DFT results

| compound | space group | system | theory | remark | result |
|---|---|---|---|---|---|
| ZnAgMn | P4/nmm | - | PBEsol+DMFT | - | electronic heat capacity coefficient γ 5.856 mJ/(mol K²) |
| SnCd₂SiP₄ | I4̄ | - | r2SCAN | - | vibrational entropy (50 K) 32.0 J/(mol K); vibrational entropy (100 K) 82.4 J/(mol K); vibrational entropy (200 K) 170.4 J/(mol K); vibrational entropy (298 K) 236.8 J/(mol K); vibrational entropy (600 K) 366.4 J/(mol K); vibrational entropy (1000 K) 466.4 J/(mol K) |
| IrPt | Pmmn | - | r2SCAN | - | lowest optical phonon at the zone centre (negative if imaginary) 86.22 cm⁻¹; mean linear thermal expansion coefficient at 300 K 7.526 10⁻⁶/K; mean Grüneisen parameter at 300 K 2.589; heat capacity at constant pressure at 300 K 50.58 J/(mol K); entropy at 298.15 K 76.58 J/(mol K) |
| Nb₅SrO₈ | P4/m | - | r2SCAN | - | isochoric heat capacity (50 K) 39 J/(mol K); isochoric heat capacity (100 K) 112 J/(mol K); isochoric heat capacity (200 K) 223 J/(mol K); isochoric heat capacity (298 K) 276 J/(mol K); isochoric heat capacity (600 K) 328 J/(mol K); isochoric heat capacity (1000 K) 342 J/(mol K) |
| TaMo2Se4S2 | R3m | - | r²SCAN+rVV10 | - | energy above hull 0.0 meV/atom; cohesive energy 5.05 eV/atom; states at Fermi level 0.25 per eV per atom; unenhanced Sommerfeld coefficient 5.31 mJ/(mol K²); density 6.87 g/cm³; formation energy with spin-orbit coupling -0.906 eV/atom |
| AuScO₂ | R3̄m | - | PET-OMAD-S (machine-learned potential) | - | lowest optical phonon at the zone centre (negative if imaginary) 103.9 cm⁻¹; mean linear thermal expansion coefficient at 300 K 6.359 10⁻⁶/K; thermal expansion coefficient across the c axis at 300 K 9.403 10⁻⁶/K; thermal expansion coefficient along the c axis at 300 K 0.269 10⁻⁶/K; mean Grüneisen parameter at 300 K 1.083; heat capacity at constant pressure at 300 K 80.84 J/(mol K) |
| Bi₂Ba₅O₂ | P4/mmm | - | r²SCAN+rVV10 | - | vibrational entropy (50 K) 92.7 J/(mol K); vibrational entropy (100 K) 198.9 J/(mol K); vibrational entropy (200 K) 334.8 J/(mol K); vibrational entropy (298 K) 419.4 J/(mol K); vibrational entropy (600 K) 573.3 J/(mol K); vibrational entropy (1000 K) 687.6 J/(mol K) |
| TaSeAt | F4̄3m | - | r²SCAN+rVV10 | - | energy above hull 0.0 meV/atom; states at Fermi level 0.64 per eV per atom; unenhanced Sommerfeld coefficient 4.56 mJ/(mol K²); density 9.51 g/cm³; formation energy with spin-orbit coupling -0.556 eV/atom |
| Sc₃Y₂Se₆ | C2/m | - | r2SCAN | - | energy above hull 4 meV/atom; cohesive energy 5.24 eV/atom; states at Fermi level 0.47 per eV per atom; unenhanced Sommerfeld coefficient 12.1 mJ/(mol K²); density 5.05 g/cm³ |
| baddeleyite-type lutetium oxyfluoride (LuOF) | - | element: F | r²SCAN+rVV10, harmonic, at constant volume | - | harmonic heat capacity at 298 K by r2SCAN 61.5 J/(mol K) |
| OsTl₃Cs₂O₆ | C2/m | - | r2SCAN | - | energy above hull 44 meV/atom; cohesive energy 3.89 eV/atom; states at Fermi level 0.24 per eV per atom; unenhanced Sommerfeld coefficient 6.7 mJ/(mol K²); density 7.87 g/cm³; formation energy with spin-orbit coupling -1.131 eV/atom |
| CdCu₂GeTe₂S₂ | C2 | - | r2SCAN | - | isochoric heat capacity (50 K) 75.2 J/(mol K); isochoric heat capacity (100 K) 132.8 J/(mol K); isochoric heat capacity (200 K) 176.0 J/(mol K); isochoric heat capacity (298 K) 188.0 J/(mol K); isochoric heat capacity (600 K) 196.8 J/(mol K); isochoric heat capacity (1000 K) 198.4 J/(mol K) |
| SrRh5P2 | Immm | - | PBEsol+DMFT | - | electronic heat capacity coefficient γ 9.320 mJ/(mol K²) |
| AgCaP | P6₃/mmc | - | PBEsol | - | lowest optical phonon at the zone centre (negative if imaginary) 31.59 cm⁻¹; mean linear thermal expansion coefficient at 300 K 13.85 10⁻⁶/K; thermal expansion coefficient across the c axis at 300 K 12.96 10⁻⁶/K; thermal expansion coefficient along the c axis at 300 K 15.61 10⁻⁶/K; mean Grüneisen parameter at 300 K 1.365; heat capacity at constant pressure at 300 K 71.43 J/(mol K) |
| SnFeCo₂O₆ | R3 | - | r²SCAN+U | - | vibrational entropy (50 K) 6 J/(mol K); vibrational entropy (100 K) 31 J/(mol K); vibrational entropy (200 K) 100 J/(mol K); vibrational entropy (298 K) 166 J/(mol K); vibrational entropy (600 K) 315 J/(mol K); vibrational entropy (1000 K) 436 J/(mol K) |
| GaPd₅ | C2/m | - | r2SCAN | - | energy above hull 25 meV/atom; cohesive energy 4.22 eV/atom; states at Fermi level 0.63 per eV per atom; unenhanced Sommerfeld coefficient 8.88 mJ/(mol K²); density 11.28 g/cm³ |
| Al₃Co₄Nb | I4/mmm | +2% biaxial strain in the (001) plane, other dimensions held | PBEsol+DMFT | - | electronic heat capacity coefficient γ 40.848 mJ/(mol K²) |
| GaAuMg₂Sr | I4mm | - | r2SCAN | - | energy above hull 45 meV/atom; cohesive energy 2.81 eV/atom; states at Fermi level 0.62 per eV per atom; unenhanced Sommerfeld coefficient 7.25 mJ/(mol K²); density 5.60 g/cm³; formation energy with spin-orbit coupling -0.522 eV/atom |
| LaRuC2 | Amm2 | - | r2SCAN | - | energy above hull 44 meV/atom; cohesive energy 6.61 eV/atom; states at Fermi level 0.36 per eV per atom; unenhanced Sommerfeld coefficient 3.40 mJ/(mol K²); density 7.20 g/cm³ |
| TmSbTe | P4/nmm | element: Te | r²SCAN+rVV10, harmonic, at constant volume | - | harmonic heat capacity at 298 K by r2SCAN 73.2 J/(mol K) |
| CoTiSi | P6̄2m | - | PBEsol+DMFT | - | electronic heat capacity coefficient γ 7.473 mJ/(mol K²) |
| Co₂RbSe₃ | Cmcm | - | r2SCAN | - | isochoric heat capacity (50 K) 66.0 J/(mol K); isochoric heat capacity (100 K) 105.6 J/(mol K); isochoric heat capacity (200 K) 134.4 J/(mol K); isochoric heat capacity (298 K) 142.2 J/(mol K); isochoric heat capacity (600 K) 147.6 J/(mol K); isochoric heat capacity (1000 K) 148.8 J/(mol K) |
| Heusler GaNi₂Ti | - | - | PBEsol+DMFT | - | electronic heat capacity coefficient γ 10.448 mJ/(mol K²) |
| AuPd₇Mn₄ | P1̄ | - | r2SCAN | - | energy above hull 63 meV/atom; cohesive energy 4.15 eV/atom; states at Fermi level 0.44 per eV per atom; unenhanced Sommerfeld coefficient 12.4 mJ/(mol K²); density 10.64 g/cm³; formation energy with spin-orbit coupling -0.396 eV/atom |
| PtIr₃La₂Sb₄ | P4̄m2 | - | r2SCAN | - | energy above hull 42 meV/atom; cohesive energy 5.32 eV/atom; states at Fermi level 0.58 per eV per atom; unenhanced Sommerfeld coefficient 13.7 mJ/(mol K²); density 11.5 g/cm³; formation energy with spin-orbit coupling -0.789 eV/atom |
| glassy (HfO₂)₀.₆₁(Al₂O₃)₀.₁₃(SrO)₀.₂₆ | - | - | r²SCAN+rVV10 | a learned potential made the glass | vibrational entropy at 300 K 2.47 k_B per atom; zero-point energy 68.6 meV/atom |
| Sn₂InSc | P4/mmm | - | r2SCAN | - | energy above hull 110 meV/atom; cohesive energy 3.50 eV/atom; states at Fermi level 0.53 per eV per atom; unenhanced Sommerfeld coefficient 5.00 mJ/(mol K²); density 6.72 g/cm³; formation energy with spin-orbit coupling -0.259 eV/atom |
| V4SiSnC2 | P-6m2 | - | PBEsol+DMFT | - | electronic heat capacity coefficient γ 16.344 mJ/(mol K²) |
| Co₂LiP₂ | I4/mmm | on the lattice of MgCo2P2 | PBEsol+DMFT | - | electronic heat capacity coefficient γ 9.415 mJ/(mol K²) |
| GeSbP | Pm | - | r²SCAN+rVV10 | - | isochoric heat capacity (50 K) 23.1 J/(mol K); isochoric heat capacity (100 K) 43.5 J/(mol K); isochoric heat capacity (200 K) 62.4 J/(mol K); isochoric heat capacity (298 K) 68.7 J/(mol K); isochoric heat capacity (600 K) 73.2 J/(mol K); isochoric heat capacity (1000 K) 74.1 J/(mol K) |
| InMn₂W | P4/mmm | - | PBEsol+DMFT | - | electronic heat capacity coefficient γ 20.064 mJ/(mol K²) |
| SnIr₅Zr₂ | Pbam | - | r2SCAN | - | energy above hull 0.0 meV/atom; cohesive energy 7.08 eV/atom; states at Fermi level 0.34 per eV per atom; unenhanced Sommerfeld coefficient 6.48 mJ/(mol K²); density 16.11 g/cm³; formation energy with spin-orbit coupling -0.770 eV/atom |